Calculated properties

formula & space group & method & remark & result \\
\hline
Cu$_{4}$PdSr & #187 & r2SCAN+SOC & - & unit cell volume (Z = 1) 97.16 Å³ \\
SnHgRb$_{2}$Te$_{4}$ & #121 & r²SCAN & - & unit cell volume 598.4 Å³; number of atoms in the cell 16 \\
ZrSi3O8 & C2/m & rigid-ion Morse (force field) & - & unit cell volume 224.7 Å³; number of formula units Z 2 \\
ordered Mg$_{0.5}$Zn$_{0.5}$S & #33 & r2SCAN+D4 & - & unit-cell volume 334.5 Å³; number of atoms in the cell 16 \\
Y4NpS5 & I4/mmm & r²SCAN & - & unit cell volume 426.8 Å³; number of atoms in the cell 20; volume per atom 21.34 Å³ \\
ZrHf$_{2}$S$_{4}$Se$_{2}$ & #12 & vdW-DF-C09 & - & conventional cell volume (18 atoms) 406.6 Å³; volume per atom 22.59 Å³ \\
Nb$_{5}$TaN$_{6}$ & #189 & PET-OMAD-S (machine-learned potential) & - & unit cell volume (Z = 1) 125.4 Å³; volume per atom 10.45 Å³ \\
TiGeO$_{4}$ & #65 & PET-OMat-S+D3(BJ) (machine-learned potential) & - & unit cell volume 120.9 Å³; number of atoms in the cell 12; volume per atom 10.08 Å³ \\
hexagonal close-packed argon & - & rVV10 & doubtful: two programs disagree under rVV10 & unit cell volume (2 atoms) 69.25 Å³ \\
Ru$_{6}$Ti$_{5}$Sb & #71 & r²SCAN & - & unit-cell volume (24 atoms) 352.6 Å³; volume per atom 14.69 Å³ \\
Zn$_{5}$HgSe$_{2}$Te$_{4}$ & #156 & PBEsol & - & volume of the unit cell (Z = 1) 324.0 Å³ \\
V$_{4}$LiO$_{5}$F$_{7}$ & #1 & r2SCAN+U & - & cell volume 193.6 Å³; number of formula units Z 1 \\
Si4SeS3 & P1 & r2SCAN+rVV10 & - & cell volume 181.6 Å³; number of formula units Z 1 \\
Ti$_{2}$LaBaS$_{5}$ & #123 & PBEsol & - & unit-cell volume 190.2 Å³; number of atoms in the cell 9; volume per atom 21.13 Å³ \\
Pa$_{2}$AgLiO$_{6}$ & #146 & r²SCAN & - & unit cell volume (hexagonal axes, 30 atoms) 420.9 Å³ \\
CaB2O4 & Cccm & r²SCAN & - & unit cell volume (28 atoms) 270.5 Å³; volume per atom 9.661 Å³ \\
GaAsTe2 & R-3m & r²SCAN & - & cell volume (hexagonal axes, 12 atoms) 312.7 Å³ \\
Y2MgO4 & Pnma & r²SCAN & - & unit cell volume 395.6 Å³; number of atoms in the cell 28 \\
IrNiCo & #63 & r²SCAN & - & unit cell volume (Z = 4) 145.0 Å³ \\
plutonium monoantimonide & #225 & LDA & - & volume of the conventional unit cell 225.9 Å³; number of formula units Z 4 \\
ZnPd$_{2}$RuSc$_{4}$ & #166 & PBEsol & - & volume of the conventional unit cell (hexagonal axes) 411.9 Å³; number of formula units Z 3 \\
Ga$_{6}$GeTe$_{10}$ & #5 & r2SCAN+rVV10 & - & volume of the conventional unit cell (Z = 4) 2120 Å³; volume per atom 31.17 Å³ \\
ordered GaSb$_{0.75}$P$_{0.25}$ & #215 & LDA & - & volume of the conventional unit cell (8 atoms) 203.6 Å³ \\
LuLa$_{3}$O$_{6}$ & #14 & r²SCAN & - & unit-cell volume 319.0 Å³; number of formula units Z 2 \\
HfLuN$_{2}$ & #166 & r²SCAN & - & conventional cell volume (hexagonal axes, 12 atoms) 147.4 Å³ \\
half-Heusler SnPtMn & #216 & r²SCAN & - & conventional cell volume (Z = 4) 239.8 Å³; volume per atom 19.98 Å³ \\
Ba2Mn2CoNiP4 & C222 & HSE06 & - & unit-cell volume 354.0 Å³; number of formula units Z 2 \\
In$_{4}$Mo$_{6}$Ti$_{4}$Cs & #123 & PBEsol & - & volume of the unit cell (15 atoms) 324.1 Å³; volume per atom 21.61 Å³ \\
cadmium hafnate & #148 & PBEsol & - & cell volume (hexagonal axes, 30 atoms) 390.0 Å³ \\
Pd$_{3}$Sm$_{2}$Si$_{5}$ & #72 & r²SCAN & - & conventional cell volume 689.2 Å³; number of atoms in the cell 40 \\
BiNaK$_{2}$F$_{6}$ & #123 & PBE+D4 & - & unit cell volume 195.6 Å³; number of formula units Z 1 \\
Os$_{2}$LiRbO$_{6}$ & #162 & r²SCAN & - & volume of the unit cell 156.0 Å³; number of formula units Z 1 \\